Calculated properties

* Ag2Hg (No. 187): PBE+D3(BJ) unit cell volume 56.02 Å³, number of formula units Z 1
* B2 AuZn: DFT-PBE volume of the unit cell 32.42 Å³, number of formula units Z 1
* AlPSiS (P3m1): PET-OMat-S+D3(BJ) (machine-learned potential) conventional cell volume (Z = 1) 81.22 Å³
* AgCuSeO4 (No. 82): rVV10 unit cell volume 204.7 Å³, number of atoms in the cell 14
* Sc2ZnN (Cmcm): DFT-PBEsol cell volume V (16 atoms) 235.1 Å³
* anti-Th3P4-type Nd4Sb3: r²SCAN+rVV10 cell volume V 846.7 Å³, number of atoms in the cell 28
* EuSc4O6 (No. 63): DFT-r2SCAN unit-cell volume (Z = 4) 525.4 Å³, volume per atom 11.94 Å³
* LiBa2CuH6 (No. 225): DFT-r2SCAN cell volume V 498.0 Å³, number of atoms in the cell 40, volume per atom 12.45 Å³
* CaFe3Si2 (No. 191): DFT-r2SCAN cell volume (6 atoms) 87.54 Å³, volume per atom 14.59 Å³
* Ca8Si19O40F12 (No. 1): DFT-r2SCAN cell volume (Z = 1) 1106 Å³
* β-Zn2P2O7 (No. 12): DFT-HSE06 conventional cell volume (22 atoms) 239.1 Å³
* Fe3Pd5 (No. 123): PET-OMat-S (machine-learned potential) unit cell volume (8 atoms) 113.6 Å³, volume per atom 14.20 Å³
* Hf5O2N5 (No. 12): DFT-r2SCAN unit-cell volume (Z = 2) 278.6 Å³
* W2Ta2GeSi7 (Pm): MACE-MPA-0 (machine-learned potential) volume of the conventional unit cell 169.6 Å³, number of formula units Z 1
* Zn6PbS6Se (No. 160): DFT-HSE06 unit cell volume (hexagonal axes) 928.4 Å³, number of formula units Z 3, volume per atom 22.11 Å³
* Sc2NbGaC (No. 123): HISS volume of the unit cell (5 atoms) 82.94 Å³
* GeSi7C2 (No. 1): PET-MAD-S 1.6 (machine-learned potential) cell volume V 160.4 Å³, number of atoms in the cell 10
* RhIn3 (No. 136): DFT-PBEsol cell volume V 346.0 Å³, number of atoms in the cell 16, volume per atom 21.63 Å³
* NaAu2 (Fd-3m): PET-MAD-S 1.6 (machine-learned potential) cell volume (24 atoms) 487.2 Å³
* CsRb2Br3F6 (No. 12): mBEEF volume of the unit cell 691.7 Å³, number of atoms in the cell 24
* Y6Ir4AgAu (I4/mmm): HSEsol conventional cell volume (24 atoms) 490.4 Å³
* SrFe2O6 (P-31m): DFT-PBE conventional cell volume 113.3 Å³, number of atoms in the cell 9
* Li2MgIr (No. 216): DFT-r2SCAN unit-cell volume (16 atoms) 233.6 Å³
* RuSi2 (No. 225): DFT-PBE conventional cell volume 183.6 Å³, number of atoms in the cell 12, volume per atom 15.30 Å³
* Sr3Cu4As4 (No. 164): DFT-r2SCAN volume of the unit cell (11 atoms) 237.2 Å³
* cubic CdTe: DFT-PBE unit cell volume 290.0 Å³, number of atoms in the cell 8
* SrMgCd2O4 (No. 31): DFT-r2SCAN cell volume V (Z = 2) 255.8 Å³, volume per atom 15.99 Å³
* AgF2 (No. 140): PET-MAD-S 1.6 (machine-learned potential) unit cell volume 333.4 Å³, number of formula units Z 8
* Fe7Ni (No. 12): EAM (force field) unit cell volume 183.9 Å³, number of atoms in the cell 16
* Mo4Au3O12 (No. 204): DFT-r2SCAN volume of the conventional unit cell (Z = 2) 453.0 Å³
* PbAl (No. 166): EAM (force field) unit cell volume (hexagonal axes, 6 atoms) 148.9 Å³
* LuCuAl (P-62m): PET-MAD-S 1.6 (machine-learned potential) volume of the conventional unit cell 161.8 Å³, number of atoms in the cell 9, volume per atom 17.98 Å³